DFT results

Na4OsH6 (R-3c) was studied in r2SCAN meta-GGA, where its vibrational free energy F_vib at T = 50 K equals 116 meV per atom, its vibrational free energy F_vib at T = 100 K equals 114 meV per atom, its vibrational free energy F_vib at T = 200 K equals 104 meV per atom, its vibrational free energy F_vib at T = 298 K equals 88 meV per atom, its vibrational free energy F_vib at T = 600 K equals 11 meV per atom and its vibrational free energy F_vib at T = 1000 K equals -138 meV per atom. Within r2SCAN meta-GGA, triclinic RbScHBP2O9 (P-1) is found to have a vibrational free energy F_vib at T = 50 K of 111 meV per atom, a vibrational free energy F_vib at T = 100 K of 109 meV per atom, a vibrational free energy F_vib at T = 200 K of 102 meV per atom, a vibrational free energy F_vib at T = 298 K of 89 meV per atom, a vibrational free energy F_vib at T = 600 K of 19 meV per atom and a vibrational free energy F_vib at T = 1000 K of -122 meV per atom. Within r²SCAN+U, triclinic Co2GeO3 (P-1) is found to have a vibrational free energy F_vib at T = 50 K of 56 meV per atom, a vibrational free energy F_vib at T = 100 K of 55 meV per atom, a vibrational free energy F_vib at T = 200 K of 43 meV per atom, a vibrational free energy F_vib at T = 298 K of 24 meV per atom, a vibrational free energy F_vib at T = 600 K of -73 meV per atom and a vibrational free energy F_vib at T = 1000 K of -258 meV per atom. Within r²SCAN+rVV10, tetragonal Ga2Se5 (I4/m) is found to have a vibrational free energy F_vib at T = 50 K of 27 meV per atom, a vibrational free energy F_vib at T = 100 K of 22 meV per atom, a vibrational free energy F_vib at T = 200 K of 0.0 meV per atom, a vibrational free energy F_vib at T = 298 K of -33 meV per atom, a vibrational free energy F_vib at T = 600 K of -178 meV per atom and a vibrational free energy F_vib at T = 1000 K of -430 meV per atom. Ba2Cu3O4F2 (I4/mmm) was studied in r2SCAN meta-GGA, where its vibrational free energy F_vib at T = 50 K equals 45 meV per atom, its vibrational free energy F_vib at T = 100 K equals 42 meV per atom, its vibrational free energy F_vib at T = 200 K equals 26 meV per atom, its vibrational free energy F_vib at T = 298 K equals 1 meV per atom, its vibrational free energy F_vib at T = 600 K equals -117 meV per atom and its vibrational free energy F_vib at T = 1000 K equals -330 meV per atom. trigonal CsCu3O2 (P-3m1) was studied in r2SCAN meta-GGA, where its vibrational free energy F_vib at T = 50 K equals 45 meV per atom, its vibrational free energy F_vib at T = 100 K equals 39 meV per atom, its vibrational free energy F_vib at T = 200 K equals 18 meV per atom, its vibrational free energy F_vib at T = 298 K equals -12 meV per atom, its vibrational free energy F_vib at T = 600 K equals -144 meV per atom and its vibrational free energy F_vib at T = 1000 K equals -377 meV per atom. cubic Ti4Cu2O (Fd-3m) was studied in r2SCAN meta-GGA, where its vibrational free energy F_vib at T = 50 K equals 46 meV per atom, its vibrational free energy F_vib at T = 100 K equals 44 meV per atom, its vibrational free energy F_vib at T = 200 K equals 32 meV per atom, its vibrational free energy F_vib at T = 298 K equals 11 meV per atom, its vibrational free energy F_vib at T = 600 K equals -93 meV per atom and its vibrational free energy F_vib at T = 1000 K equals -291 meV per atom. MnMo2O8 (P-1) was studied in r²SCAN+U+rVV10, where its vibrational free energy F_vib at T = 50 K equals 78 meV per atom, its vibrational free energy F_vib at T = 100 K equals 77 meV per atom, its vibrational free energy F_vib at T = 200 K equals 69 meV per atom, its vibrational free energy F_vib at T = 298 K equals 55 meV per atom, its vibrational free energy F_vib at T = 600 K equals -24 meV per atom and its vibrational free energy F_vib at T = 1000 K equals -181 meV per atom. cubic HgZn3S4 (P-43m) was studied in r2SCAN meta-GGA, where its vibrational free energy F_vib at T = 50 K equals 35 meV per atom, its vibrational free energy F_vib at T = 100 K equals 31 meV per atom, its vibrational free energy F_vib at T = 200 K equals 12 meV per atom, its vibrational free energy F_vib at T = 298 K equals -17 meV per atom, its vibrational free energy F_vib at T = 600 K equals -149 meV per atom and its vibrational free energy F_vib at T = 1000 K equals -382 meV per atom. Within r2SCAN meta-GGA, monoclinic strontium tellurite (P2_1/c) is found to have a vibrational free energy F_vib at T = 50 K of 55 meV per atom, a vibrational free energy F_vib at T = 100 K of 52 meV per atom, a vibrational free energy F_vib at T = 200 K of 37 meV per atom, a vibrational free energy F_vib at T = 298 K of 13 meV per atom, a vibrational free energy F_vib at T = 600 K of -96 meV per atom and a vibrational free energy F_vib at T = 1000 K of -298 meV per atom. Within r2SCAN meta-GGA, orthorhombic Ca3GaP3 (Cmce) is found to have a vibrational free energy F_vib at T = 50 K of 36 meV per atom, a vibrational free energy F_vib at T = 100 K of 33 meV per atom, a vibrational free energy F_vib at T = 200 K of 18 meV per atom, a vibrational free energy F_vib at T = 298 K of -8 meV per atom, a vibrational free energy F_vib at T = 600 K of -130 meV per atom and a vibrational free energy F_vib at T = 1000 K of -351 meV per atom. Within r²SCAN+rVV10, tetragonal thorium nitride iodide (P4/nmm) is found to have a vibrational free energy F_vib at T = 50 K of 41 meV per atom, a vibrational free energy F_vib at T = 100 K of 36 meV per atom, a vibrational free energy F_vib at T = 200 K of 15 meV per atom, a vibrational free energy F_vib at T = 298 K of -16 meV per atom, a vibrational free energy F_vib at T = 600 K of -149 meV per atom and a vibrational free energy F_vib at T = 1000 K of -384 meV per atom. Within r2SCAN meta-GGA, orthorhombic CaCu2O4 (Pmna) is found to have a vibrational free energy F_vib at T = 50 K of 69 meV per atom, a vibrational free energy F_vib at T = 100 K of 68 meV per atom, a vibrational free energy F_vib at T = 200 K of 59 meV per atom, a vibrational free energy F_vib at T = 298 K of 44 meV per atom, a vibrational free energy F_vib at T = 600 K of -39 meV per atom and a vibrational free energy F_vib at T = 1000 K of -204 meV per atom. Within r2SCAN meta-GGA, monoclinic Li2ZnGeS4 (Pc) is found to have a vibrational free energy F_vib at T = 50 K of 47 meV per atom, a vibrational free energy F_vib at T = 100 K of 44 meV per atom, a vibrational free energy F_vib at T = 200 K of 31 meV per atom, a vibrational free energy F_vib at T = 600 K of -100 meV per atom and a vibrational free energy F_vib at T = 1000 K of -302 meV per atom. Within r2SCAN meta-GGA, NiAs-type titanium monoantimonide is found to have a vibrational free energy F_vib at T = 50 K of 30 meV per atom, a vibrational free energy F_vib at T = 100 K of 26 meV per atom, a vibrational free energy F_vib at T = 200 K of 7 meV per atom, a vibrational free energy F_vib at T = 298 K of -23 meV per atom, a vibrational free energy F_vib at T = 600 K of -159 meV per atom and a vibrational free energy F_vib at T = 1000 K of -398 meV per atom. Within r2SCAN meta-GGA, rhombohedral Ag6CrF12 (R-3) is found to have a vibrational free energy F_vib at T = 50 K of 36 meV per atom, a vibrational free energy F_vib at T = 100 K of 32 meV per atom, a vibrational free energy F_vib at T = 200 K of 12 meV per atom, a vibrational free energy F_vib at T = 298 K of -18 meV per atom, a vibrational free energy F_vib at T = 600 K of -151 meV per atom and a vibrational free energy F_vib at T = 1000 K of -386 meV per atom. Within r2SCAN meta-GGA, triclinic BiMnIn2S6 (P-1) is found to have a vibrational free energy F_vib at T = 50 K of 33 meV per atom, a vibrational free energy F_vib at T = 100 K of 28 meV per atom, a vibrational free energy F_vib at T = 200 K of 7 meV per atom, a vibrational free energy F_vib at T = 298 K of -23 meV per atom, a vibrational free energy F_vib at T = 600 K of -160 meV per atom and a vibrational free energy F_vib at T = 1000 K of -401 meV per atom. tetragonal Ba2TmCu3O6 (P4/mmm) was studied in r2SCAN meta-GGA, where its vibrational free energy F_vib at T = 50 K equals 49 meV per atom, its vibrational free energy F_vib at T = 100 K equals 46 meV per atom, its vibrational free energy F_vib at T = 200 K equals 31 meV per atom, its vibrational free energy F_vib at T = 298 K equals 8 meV per atom, its vibrational free energy F_vib at T = 600 K equals -103 meV per atom and its vibrational free energy F_vib at T = 1000 K equals -308 meV per atom. Within r²SCAN+U, Mg3FeSi2O8 (Pmc21) is found to have a vibrational free energy F_vib at T = 50 K of 84 meV per atom, a vibrational free energy F_vib at T = 100 K of 84 meV per atom, a vibrational free energy F_vib at T = 200 K of 78 meV per atom, a vibrational free energy F_vib at T = 298 K of 67 meV per atom, a vibrational free energy F_vib at T = 600 K of -2 meV per atom and a vibrational free energy F_vib at T = 1000 K of -145 meV per atom. rhombohedral CdGa4Sb4Se (R3m) was studied in r²SCAN+rVV10, where its vibrational free energy F_vib at T = 50 K equals 25 meV per atom, its vibrational free energy F_vib at T = 100 K equals 19 meV per atom, its vibrational free energy F_vib at T = 298 K equals -40 meV per atom, its vibrational free energy F_vib at T = 600 K equals -192 meV per atom and its vibrational free energy F_vib at T = 1000 K equals -454 meV per atom. orthorhombic BaYAgSe2S (Cmcm) was studied in r²SCAN+rVV10, where its vibrational free energy F_vib at T = 50 K equals 24 meV per atom, its vibrational free energy F_vib at T = 100 K equals 19 meV per atom, its vibrational free energy F_vib at T = 200 K equals -6 meV per atom, its vibrational free energy F_vib at T = 298 K equals -41 meV per atom, its vibrational free energy F_vib at T = 600 K equals -194 meV per atom and its vibrational free energy F_vib at T = 1000 K equals -456 meV per atom. Within r2SCAN meta-GGA, trigonal copper barium tin sulfide (P3_121) is found to have a vibrational free energy F_vib at T = 50 K of 32 meV per atom, a vibrational free energy F_vib at T = 100 K of 27 meV per atom, a vibrational free energy F_vib at T = 200 K of 6 meV per atom, a vibrational free energy F_vib at T = 298 K of -25 meV per atom, a vibrational free energy F_vib at T = 600 K of -162 meV per atom and a vibrational free energy F_vib at T = 1000 K of -404 meV per atom. kieserite-type NiSeO4·H2O was studied in r²SCAN+U, where its vibrational free energy F_vib at T = 50 K equals 129 meV per atom, its vibrational free energy F_vib at T = 100 K equals 128 meV per atom, its vibrational free energy F_vib at T = 200 K equals 121 meV per atom, its vibrational free energy F_vib at T = 298 K equals 108 meV per atom, its vibrational free energy F_vib at T = 600 K equals 38 meV per atom and its vibrational free energy F_vib at T = 1000 K equals -101 meV per atom. Within r2SCAN meta-GGA, monoclinic KBiP2S6 (P2_1) is found to have a vibrational free energy F_vib at T = 50 K of 43 meV per atom, a vibrational free energy F_vib at T = 100 K of 39 meV per atom, a vibrational free energy F_vib at T = 200 K of 20 meV per atom, a vibrational free energy F_vib at T = 298 K of -8 meV per atom, a vibrational free energy F_vib at T = 600 K of -133 meV per atom and a vibrational free energy F_vib at T = 1000 K of -358 meV per atom. Within r2SCAN meta-GGA, A15 Ti3Ir is found to have a vibrational free energy F_vib at T = 50 K of 31 meV per atom, a vibrational free energy F_vib at T = 100 K of 27 meV per atom, a vibrational free energy F_vib at T = 200 K of 8 meV per atom, a vibrational free energy F_vib at T = 298 K of -22 meV per atom, a vibrational free energy F_vib at T = 600 K of -156 meV per atom and a vibrational free energy F_vib at T = 1000 K of -394 meV per atom. monoclinic BiAlSe (P2_1/m) was studied in r²SCAN+rVV10, where its vibrational free energy F_vib at T = 50 K equals 29 meV per atom, its vibrational free energy F_vib at T = 100 K equals 22 meV per atom, its vibrational free energy F_vib at T = 200 K equals -3 meV per atom, its vibrational free energy F_vib at T = 298 K equals -39 meV per atom, its vibrational free energy F_vib at T = 600 K equals -191 meV per atom and its vibrational free energy F_vib at T = 1000 K equals -452 meV per atom. ilmenite-type CuVO3 (R-3) was studied in r2SCAN meta-GGA, where its vibrational free energy F_vib at T = 50 K equals 65 meV per atom, its vibrational free energy F_vib at T = 100 K equals 64 meV per atom, its vibrational free energy F_vib at T = 200 K equals 55 meV per atom, its vibrational free energy F_vib at T = 298 K equals 38 meV per atom, its vibrational free energy F_vib at T = 600 K equals -48 meV per atom and its vibrational free energy F_vib at T = 1000 K equals -219 meV per atom.